Mg$_3$NbPt$_{12}$ (space group P4/mmm) by DFT (r2SCAN) => n(Nb 4d) per atom summed over filled states 4.1, normalized first moment of the occupied Nb 4d projected density of states about E$_F$ -3.88 eV, n(Pt 5d) per atom summed over filled states 9.0, normalized first moment of the occupied Pt 5d projected density of states about E$_F$ -3.46 eV
Y$_2$ScZn (space group Imm2) by DFT (r2SCAN) => n(Y 4d) per atom summed over filled states 2.3, normalized first moment of the occupied Y 4d projected density of states about E$_F$ -1.09 eV, n(Sc 3d) per atom summed over filled states 1.9, normalized first moment of the occupied Sc 3d projected density of states about E$_F$ -0.84 eV, n(Zn 3d) per atom summed over filled states 9.9, normalized first moment of the occupied Zn 3d projected density of states about E$_F$ -7.07 eV
AcIrH$_4$ (space group C2/c) by DFT (r2SCAN) => n(Ac 6d) per atom summed over filled states 1.8, band center ε_6d − E$_{VBM}$ of occupied Ac states -2.67 eV, n(Ac 5f) per atom summed over filled states 0.5, band center ε_5f − E$_{VBM}$ of occupied Ac states -1.80 eV, n(Ir 5d) per atom summed over filled states 8.1, band center ε_5d − E$_{VBM}$ of occupied Ir states -1.17 eV
NiAl8 (space group I4/mmm) by DFT (r2SCAN) => n(Ni 3d) per atom summed over filled states 8.9, normalized first moment of the occupied Ni 3d projected density of states about E$_F$ -2.21 eV, n(Al 3p) per atom summed over filled states 2.1, normalized first moment of the occupied Al 3p projected density of states about E$_F$ -4.48 eV
Hg$_2$SnS (space group P2$_1$/m) by r2SCAN+rVV10 => n(Hg 5d) per atom summed over filled states 10, normalized first moment of the occupied Hg 5d projected density of states about E$_F$ -7.23 eV, n(Sn 5s) per atom summed over filled states 1.8, normalized first moment of the occupied Sn 5s projected density of states about E$_F$ -6.30 eV, n(Sn 5p) per atom summed over filled states 1.9, n(S 3p) per atom summed over filled states 4.6
Pa6C5H (space group C2/m) by DFT (r2SCAN) => n(Pa 6d) per atom summed over filled states 2.7, n(Pa 5f) per atom summed over filled states 1.5, normalized first moment of the occupied Pa 5f projected density of states about E$_F$ -1.48 eV, n(C 2p) per atom summed over filled states 2.9, normalized first moment of the occupied C 2p projected density of states about E$_F$ -2.50 eV, n(H 1s) per atom summed over filled states 1.0
Ag$_2$PbCuBr$_6$ (space group P1) by r2SCAN+U+rVV10 => n(Ag 4d) per atom summed over filled states 9.9, normalized first moment of the occupied Ag 4d projected density of states about E$_F$ -2.71 eV, n(Pb 6s) per atom summed over filled states 2.0, normalized first moment of the occupied Pb 6s projected density of states about E$_F$ -7.23 eV, n(Pb 6p) per atom summed over filled states 1.4, n(Cu 3d) per atom summed over filled states 9.6
Pd$_8$Ge$_2$As (space group Immm) by DFT (r2SCAN) => n(Pd 4d) per atom summed over filled states 9.3, normalized first moment of the occupied Pd 4d projected density of states about E$_F$ -3.10 eV, n(Ge 4s) per atom summed over filled states 1.4, normalized first moment of the occupied Ge 4s projected density of states about E$_F$ -9.48 eV, n(Ge 4p) per atom summed over filled states 2.7, normalized first moment of the occupied Ge 4p projected density of states about E$_F$ -4.25 eV
C$_{14}$H$_{24}$FeKN$_8$ (space group I4/m) by r2SCAN+rVV10 => n(N 2p) per atom summed over filled states 3.3, band center ε_2p − E$_{VBM}$ of occupied N states -3.14 eV, n(H 1s) per atom summed over filled states 0.6, band center ε_1s − E$_{VBM}$ of occupied H states -5.37 eV
Mg2Fe3Sb (space group R-3m) by DFT (r2SCAN) => n(Fe 3d) per atom summed over filled states 6.9, normalized first moment of the occupied Fe 3d projected density of states about E$_F$ -2.54 eV, n(Sb 5s) per atom summed over filled states 1.7, normalized first moment of the occupied Sb 5s projected density of states about E$_F$ -10.86 eV, n(Sb 5p) per atom summed over filled states 4.1, normalized first moment of the occupied Sb 5p projected density of states about E$_F$ -4.69 eV
ScRh4Sn6 (space group I-42m) by DFT (r2SCAN) => n(Sn 5p) per atom summed over filled states 2.6, normalized first moment of the occupied Sn 5p projected density of states about E$_F$ -3.61 eV
Yb$_2$Se$_3$ (space group Fddd) by r2SCAN+rVV10 => n(Yb 5d) per atom summed over filled states 1.9, n(Yb 4f) per atom summed over filled states 13.3, normalized first moment of the occupied Yb 4f projected density of states about E$_F$ -1.45 eV, n(Se 4p) per atom summed over filled states 4.5, normalized first moment of the occupied Se 4p projected density of states about E$_F$ -1.76 eV
BaAgGa$_2$Sn (space group Imm2) by DFT (r2SCAN) => n(Ba 5p) per atom summed over filled states 6.0, normalized first moment of the occupied Ba 5p projected density of states about E$_F$ -13.65 eV, n(Ag 4d) per atom summed over filled states 9.8, normalized first moment of the occupied Ag 4d projected density of states about E$_F$ -5.16 eV, n(Ga 4s) per atom summed over filled states 1.4, normalized first moment of the occupied Ga 4s projected density of states about E$_F$ -5.76 eV
AgCuHgSnSe$_4$ (space group I$\bar{4}$) by r2SCAN+rVV10 => n(Sn 5s) per atom summed over filled states 1.3, normalized first moment of the occupied Sn 5s projected density of states about E$_F$ -8.52 eV, n(Sn 5p) per atom summed over filled states 2.0, n(Se 4p) per atom summed over filled states 4.7, normalized first moment of the occupied Se 4p projected density of states about E$_F$ -3.36 eV
Cs3KI4 (space group Cmmm) by r2SCAN+rVV10 => n(Cs 5p) per atom summed over filled states 6.0, band center ε_5p − E$_{VBM}$ of occupied Cs states -6.84 eV, n(K 3p) per atom summed over filled states 6.0, band center ε_3p − E$_{VBM}$ of occupied K states -12.40 eV, n(I 5p) per atom summed over filled states 5.8, band center ε_5p − E$_{VBM}$ of occupied I states -0.39 eV
AlSiAsSe (space group P3m1) by r2SCAN+rVV10 => n(Se 4p) per atom summed over filled states 4.5, band center ε_4p − E$_{VBM}$ of occupied Se states -4.09 eV
Cs$_2$AgYF$_6$ (space group Fm$\bar{3}$m) by DFT (r2SCAN) => n(Cs 5p) per atom summed over filled states 5.9, band center ε_5p − E$_{VBM}$ of occupied Cs states -7.08 eV, n(Ag 4d) per atom summed over filled states 10, band center ε_4d − E$_{VBM}$ of occupied Ag states -0.66 eV, n(Y 4d) per atom summed over filled states 1.0, band center ε_4d − E$_{VBM}$ of occupied Y states -4.18 eV
KVO$_2$(HPO$_4$) (space group Pbca) by DFT (r2SCAN) => n(P 3p) per atom summed over filled states 1.1, band center ε_3p − E$_{VBM}$ of occupied P states -4.88 eV, n(O 2p) per atom summed over filled states 4.9, band center ε_2p − E$_{VBM}$ of occupied O states -2.40 eV
MnNi2Ge3 (space group Cmmm) by DFT (r2SCAN) => n(Mn 3d) per atom summed over filled states 5.8, normalized first moment of the occupied Mn 3d projected density of states about E$_F$ -2.81 eV, n(Ni 3d) per atom summed over filled states 8.9, normalized first moment of the occupied Ni 3d projected density of states about E$_F$ -2.49 eV, n(Ge 4s) per atom summed over filled states 1.5, normalized first moment of the occupied Ge 4s projected density of states about E$_F$ -9.16 eV
Sc$_8$RuSn$_2$ (space group Immm) by DFT (r2SCAN) => n(Sc 3d) per atom summed over filled states 1.9, normalized first moment of the occupied Sc 3d projected density of states about E$_F$ -1.54 eV, n(Ru 4d) per atom summed over filled states 7.5, normalized first moment of the occupied Ru 4d projected density of states about E$_F$ -2.53 eV, n(Sn 5s) per atom summed over filled states 1.4, normalized first moment of the occupied Sn 5s projected density of states about E$_F$ -8.10 eV
Mg$_4$NiRh$_5$ (space group P4/mmm) by DFT (r2SCAN) => n(Ni 3d) per atom summed over filled states 8.6, normalized first moment of the occupied Ni 3d projected density of states about E$_F$ -2.38 eV, n(Rh 4d) per atom summed over filled states 8.7, normalized first moment of the occupied Rh 4d projected density of states about E$_F$ -1.99 eV
Ni$_3$Pt$_{12}$Zn (space group P4/mmm) by DFT (r2SCAN) => n(Ni 3d) per atom summed over filled states 8.7, normalized first moment of the occupied Ni 3d projected density of states about E$_F$ -1.99 eV, n(Pt 5d) per atom summed over filled states 9.0, normalized first moment of the occupied Pt 5d projected density of states about E$_F$ -3.58 eV, n(Zn 3d) per atom summed over filled states 10, normalized first moment of the occupied Zn 3d projected density of states about E$_F$ -7.25 eV
ErCoSi (space group Pnma) by DFT (r2SCAN) => n(Er 5d) per atom summed over filled states 2.3, normalized first moment of the occupied Er 5d projected density of states about E$_F$ -2.66 eV, n(Co 3d) per atom summed over filled states 7.9, normalized first moment of the occupied Co 3d projected density of states about E$_F$ -1.88 eV, n(Si 3p) per atom summed over filled states 3.1, normalized first moment of the occupied Si 3p projected density of states about E$_F$ -3.06 eV
Ni$_5$P$_4$ (space group P6$_3$mc) by DFT (r2SCAN) => n(Ni 3d) per atom summed over filled states 8.8, normalized first moment of the occupied Ni 3d projected density of states about E$_F$ -2.65 eV, n(P 3p) per atom summed over filled states 3.7, normalized first moment of the occupied P 3p projected density of states about E$_F$ -5.37 eV
KNaLaBiO5 (space group P4/nmm) by DFT (r2SCAN) => n(Bi 6s) per atom summed over filled states 1.0, band center ε_6s − E$_{VBM}$ of occupied Bi states -7.96 eV, n(Bi 6p) per atom summed over filled states 1.2, band center ε_6p − E$_{VBM}$ of occupied Bi states -3.18 eV, n(O 2p) per atom summed over filled states 5.0, band center ε_2p − E$_{VBM}$ of occupied O states -1.22 eV
Ba$_3$SnI$_8$ (space group C222) by r2SCAN+rVV10 => n(Ba 5p) per atom summed over filled states 6.0, band center ε_5p − E$_{VBM}$ of occupied Ba states -12.67 eV, n(Sn 5s) per atom summed over filled states 2.0, band center ε_5s − E$_{VBM}$ of occupied Sn states -5.11 eV, n(Sn 5p) per atom summed over filled states 1.7, n(I 5p) per atom summed over filled states 5.6
AgSnSbS4 (space group Imma) by DFT (r2SCAN) => n(Ag 4d) per atom summed over filled states 9.8, band center ε_4d − E$_{VBM}$ of occupied Ag states -3.59 eV, n(Sn 5s) per atom summed over filled states 1.2, band center ε_5s − E$_{VBM}$ of occupied Sn states -8.76 eV, n(Sn 5p) per atom summed over filled states 1.9, n(Sb 5s) per atom summed over filled states 2.0
Rb$_2$Mg(CO$_3$)$_2$ (space group R$\bar{3}$m) by DFT (r2SCAN) => n(Rb 4p) per atom summed over filled states 6.0, band center ε_4p − E$_{VBM}$ of occupied Rb states -9.46 eV, n(C 2p) per atom summed over filled states 1.4, band center ε_2p − E$_{VBM}$ of occupied C states -6.16 eV, n(O 2p) per atom summed over filled states 4.9, band center ε_2p − E$_{VBM}$ of occupied O states -3.33 eV
In$_2$ZrBr$_4$Cl$_2$ (space group C2/m) by r2SCAN+rVV10 => n(In 5s) per atom summed over filled states 2.0, band center ε_5s − E$_{VBM}$ of occupied In states -2.10 eV, n(In 5p) per atom summed over filled states 0.7, n(Zr 4d) per atom summed over filled states 2.5, n(Br 4p) per atom summed over filled states 5.3, band center ε_4p − E$_{VBM}$ of occupied Br states -2.20 eV
C12H10O12Pb3 (space group C2/c) by r2SCAN+rVV10 => n(C 2p) per atom summed over filled states 2.4, band center ε_2p − E$_{VBM}$ of occupied C states -5.15 eV, n(O 2p) per atom summed over filled states 4.7, band center ε_2p − E$_{VBM}$ of occupied O states -3.18 eV
Sr2Pt4SnAs3 (space group P-4m2) by DFT (r2SCAN) => n(Pt 5d) per atom summed over filled states 9.0, normalized first moment of the occupied Pt 5d projected density of states about E$_F$ -3.52 eV, n(Sn 5s) per atom summed over filled states 1.5, normalized first moment of the occupied Sn 5s projected density of states about E$_F$ -7.70 eV, n(Sn 5p) per atom summed over filled states 2.8, normalized first moment of the occupied Sn 5p projected density of states about E$_F$ -3.59 eV
La2Cu4GaSn3 (space group P-4m2) by DFT (r2SCAN) => n(La 5d) per atom summed over filled states 2.3, normalized first moment of the occupied La 5d projected density of states about E$_F$ -2.25 eV, n(La 4f) per atom summed over filled states 0.2, normalized first moment of the occupied La 4f projected density of states about E$_F$ -1.64 eV, n(Cu 3d) per atom summed over filled states 9.7, normalized first moment of the occupied Cu 3d projected density of states about E$_F$ -3.28 eV